Calculated properties

r²SCAN+U+rVV10 predicts that perovskite gadolinium manganite has a net spin moment of 0.6 μB/atom.

r2SCAN predicts that ThNi3Pt2 (space group P6/mmm, No. 191) has a ΔH_f of -0.7 eV atom⁻¹.